DFT results

compound, symmetry, method, ρ0λ along c [10⁻¹⁶ Ω m²]
InSr2BaO, P4/mmm, r2SCAN, 32.38